Simulation summary

crystal  symmetry  case  theory  remark  result
SrCuAtO₆  P312, No. 149  -  r²SCAN+U  -  E_hull 88 meV per atom; density 5.87 g cm⁻³; SOC-corrected formation energy -0.998 eV/atom
Sr₄CaTe₅  I4/mmm, No. 139  -  r²SCAN+rVV10  -  principal EFG component Vzz at the Ca site -0.77 ×10²¹ V/m²; ηQ(Ca) 0.00; magnitude of the Ca quadrupole coupling constant 0.759 MHz; highest-frequency Ca NQR line 0.163 MHz
Mg₂BeCd₃Te₆  P3m1, No. 156  (0001)-plane biaxial strain: -1.5%  PET-MAD-S 1.6 (machine-learned potential)  -  cell volume per atom 32.0 A^3/atom
C₁₆H₁₃BN₂  P2₁, No. 4  -  r²SCAN+rVV10  -  E_hull 155 meV per atom; atomization energy per atom 5.38 eV/atom; density 1.39 g cm⁻³
Zr₅Si₃(101̄0)/HgCdTe₂(100) [zincblende (110)]  -  -  r²SCAN+rVV10  -  shortest interatomic distance across the interface 2.88 angstrom; interface dipole barrier -0.89 eV
Pd(001)/La₂SiO₅(100) interface  -  -  r²SCAN+rVV10  this method failed a lab check: a work of adhesion's change between two substrates  separation work 1.20 J/m2; adhesion work (no more than twice the surface energy of the metal) 1.20 J/m2; contact angle θ 115 degrees
ditantalum silicide (Ta₂Si)  I4/mcm, No. 140  -  r²SCAN  -  F_vib(50 K) 41 meV per atom; F_vib(100 K) 38 meV per atom; F_vib(200 K) 22 meV per atom; F_vib(298 K) -3 meV per atom; F_vib(600 K) -123 meV per atom; F_vib(1000 K) -339 meV per atom
BaSr₅Ag₆  Cmmm, No. 65  -  r²SCAN  -  average partial charge on barium by Bader partitioning 1.09 e; average partial charge on strontium by Bader partitioning 1.29 e; average partial charge on silver by Bader partitioning -1.26 e
Ni₆Pt₅  P1, No. 1  -  r²SCAN  -  heat of formation -0.09 eV/atom
La₅MgRe₃O₁₆  P1̄, No. 2  (001) surface plane, top layer half a plane of La, then O, from the bulk band edges  r²SCAN  -  surface IP 4.18 eV
Ca₃BiTe  Cmce, No. 64  -  r²SCAN+rVV10  -  hole effective mass along b 0.69 m_e; hole effective mass along [100] 0.89 m_e; hole eff. mass (c direction) 1.1 m_e
AgZn2AlTe4  I-42m  -  r²SCAN+rVV10  -  mean onsite force constant of the silver atoms 59 N/m; mean onsite force constant of the zinc atoms 82 N/m; mean onsite force constant of the aluminum atoms 140 N/m; mean onsite force constant of the tellurium atoms 124 N/m
V2MoRh  Cmcm  -  r²SCAN  -  elastic stiffness constant C11 382 GPa; elastic stiffness constant C12 149 GPa; elastic stiffness constant C13 155 GPa; elastic stiffness constant C22 359 GPa; elastic stiffness constant C23 172 GPa; elastic stiffness constant C33 359 GPa
tetragonal TiIr  -  -1.6% uniaxial deformation along [001]  HSE12s+SOC  doubtful  strain energy 3.897 meV per atom
Rb₂KCeBr₆  P2₁/c, No. 14  -  r²SCAN+U  -  occupied Ce 4f band center relative to the valence band maximum -0.19 eV; number of 4p electrons per bromine atom in filled states 5.6; occupied Br 4p band center relative to the valence band maximum -2.22 eV
InCrZrS₃  Cmcm, No. 63  -  HSE06  -  calculated Eg 0.00 eV
ε-FeSi  P213  dilute B solute on Si's site  r²SCAN  with a chemical potential of -0.4 eV for the replaced atom  impurity solution energy relative to its pure element 0.87 eV
Hf₂TaNb₃N₆  R32, No. 155  -  GGA-PBEsol  without LO-TO splitting  highest Γ-point phonon frequency 654 1/cm
PtGaF₆  P1̄, No. 2  -  r²SCAN  -  bandgap pressure coefficient αP -13.5 meV/GPa; calculated volume deformation potential of the band gap aV 0.55 eV; calculated slope of the minimum direct gap vs. ln(V/V0) 0.25 eV; normalized volume derivative of the magnetic moment, (V/M)(dM/dV) -0.06; bulk modulus B 40.8 GPa
SnGeS₂  Pmn2₁, No. 31  -  r²SCAN+rVV10 shifted to the HSE06 gap  -  calculated onset–gap separation (E_onset − E_gap) 0.53 eV; E_onset (direct absorption, α = 10/μm) 2.25 eV; α_dir(589 nm) 8.7 per μm; theoretical maximum power conversion efficiency of a 0.5 μm thick solar cell from direct absorption 17.0 %
Cs₃SrMn₂Cl₉  P3̄m1, No. 164  -  r²SCAN+U+rVV10  -  density-of-states mass of conduction electrons 10 m_e; conduction band effective density of states Nc at 300 K 8.3e+20 cm^-3; CB1–CB2 separation within the CBM spin channel 0.00 eV; hole effective mass 8.5 m_e; mdh* 13 m_e; VB effective density of states at 300 K 1.2e+21 cm^-3
V₂FeB₂  Immm, No. 71  -  r²SCAN + spin-orbit coupling  -  local orbital moment on V for spin quantisation along the a axis 0.011 μB; m_orb(V) for M ∥ b 0.008 μB
TiCr₂Mn₃  P4/mmm, No. 123  -  r²SCAN  -  average interband contribution to Im(ε) in the 800–2500 nm range 20
In₄GaBAs₆  C222, No. 21  -  PET-OMat-S (machine-learned potential)  -  lowest zone-center optical phonon frequency (negative if imaginary) 48.39 1/cm; average lattice thermal conductivity at 300 K 7.539 W/m·K; average lattice thermal conductivity of the isotopically pure crystal at 300 K 7.563 W/m·K